1. Rb$_{3}$AgPdO$_{4}$ [C2/m]: DFT-r2SCAN cell volume 701.3 Å³, number of atoms in the cell 36
2. Pb [I4$_{1}$/amd]: MS2 cell volume 123.0 Å³, number of atoms in the cell 4
3. Fe$_{2}$ZrSi$_{2}$ [I4/mmm]: rev-vdW-DF2 cell volume 137.2 Å³, number of formula units Z 2
4. La$_{3}$IrIn$_{3}$Ge$_{2}$ [P$\bar{6}$2m]: DFT-r2SCAN cell volume 221.4 Å³, number of atoms in the cell 9
5. MnPdAl$_{2}$ [P4/mmm]: DFT-PBEsol cell volume (4 atoms) 53.42 Å³, volume per atom 13.36 Å³
6. PNO$_{2}$F$_{6}$ [C2/m]: MACE-MPA-0+D3(BJ) (machine-learned potential) cell volume (20 atoms) 259.0 Å³, volume per atom 12.95 Å³
7. Ir$_{3}$P$_{3}$I$_{5}$Cl [P31m]: rVV10 cell volume (Z = 1) 308.9 Å³
8. In$_{2}$Ga$_{3}$NSb$_{4}$ [R3m]: SOGGA cell volume (hexagonal axes, Z = 3) 811.8 Å³
9. Ca4GaN [Cmcm]: r2SCAN+rVV10 cell volume (24 atoms) 611.3 Å³
10. Ca$_{8}$Mg$_{2}$In [Imm2]: DFT-r2SCAN cell volume 793.8 Å³, number of atoms in the cell 22
11. ScCd$_{3}$ [P6$_{3}$/mmc]: DFT-PBE cell volume (8 atoms) 174.1 Å³
12. A15 Ta: DFT (LDA) cell volume 141.1 Å³, number of atoms in the cell 8
13. Ba2ScTaO6 [Pmm2]: MACE-MPA-0+D3(BJ) (machine-learned potential) cell volume 142.6 Å³, number of formula units Z 1
14. SnGe5N8 [F-43m]: PET-OMat-S (machine-learned potential) cell volume 606.3 Å³, number of formula units Z 4
15. rhombohedral Al3GaInN5 [#160]: DFT-r2SCAN cell volume (hexagonal axes) 347.8 Å³, number of atoms in the cell 30
16. beta-MoGe$_{2}$: HSE12 cell volume (6 atoms) 88.41 Å³
17. LiSrNbO$_{4}$ [I$\bar{4}$]: DFT-PBE cell volume (14 atoms) 211.5 Å³
18. Sc$_{6}$AlInN$_{8}$ [P2/m]: PET-OMAD-S (machine-learned potential) cell volume 175.7 Å³, number of formula units Z 1
19. Sr$_{3}$SSe$_{2}$ [Immm]: PET-OMAD-S (machine-learned potential) cell volume 344.2 Å³, number of atoms in the cell 12
20. LuPtSi [F$\bar{4}$3m]: DFT-r2SCAN cell volume 243.5 Å³, number of formula units Z 4
21. zinc-blende CdTe [F-43m]: DFT (LDA) cell volume 265.0 Å³, number of formula units Z 4, volume per atom 33.12 Å³
22. Ti$_{6}$ZnSn [Pm$\bar{3}$]: DFT-r2SCAN cell volume 136.5 Å³, number of formula units Z 1
23. Nb$_{4}$Te$_{5}$S [Cm]: DFT-PBEsol cell volume 479.6 Å³, number of atoms in the cell 20, volume per atom 23.98 Å³
24. Cu$_{2}$NiO$_{3}$ [I4/mmm]: DFT-r2SCAN cell volume (Z = 2) 114.2 Å³
25. Cu3CdTi4O12 [Im-3]: DFT-PBE cell volume 414.0 Å³, number of atoms in the cell 40
26. Mg$_{2}$STe [P3m1]: DFT-r2SCAN cell volume (12 atoms) 334.5 Å³
27. YScAsTe [Cm]: DFT-HSE06 cell volume 593.6 Å³, number of atoms in the cell 24, volume per atom 24.73 Å³
28. Pb$_{3}$SnS$_{4}$ [C2/m]: DFT-r2SCAN cell volume 418.2 Å³, number of formula units Z 2, volume per atom 26.14 Å³
29. LuCu$_{6}$S$_{8}$ [Fm$\bar{3}$m]: DFT-HSE06 cell volume (Z = 4) 1350 Å³, volume per atom 22.50 Å³
30. TaCu3 [Pm-3m]: HSE12 cell volume (4 atoms) 55.40 Å³, volume per atom 13.85 Å³
31. HgSbI [Imma]: DFT-r2SCAN cell volume (Z = 4) 417.0 Å³
32. isoferroplatinum (Pt$_{3}$Fe): SCAN (remark: not the ground state) cell volume (Z = 1) 56.75 Å³